- HfMnNi<sub>6</sub> (space group No. 123): r2SCAN + spin-orbit coupling orbital moments (spins along a, Hf) -0.003 μB
- Ni<sub>2</sub>PtCu (space group No. 139): r2SCAN + spin-orbit coupling orbital moments (spins along c, Ni) 0.037 μB, orbital moments (spins along a, Pt) 0.119 μB
- Na2PbVCl6 (space group R3): r2SCAN + spin-orbit coupling orbital moments (spins along c, V) -0.035 μB, orbital moments (spins along a, V) -0.034 μB
- Zr<sub>6</sub>NiZn<sub>5</sub> (space group No. 71): r2SCAN + spin-orbit coupling orbital moments (spins along c, Ni) 0.061 μB, orbital moments (spins along b, Ni) 0.061 μB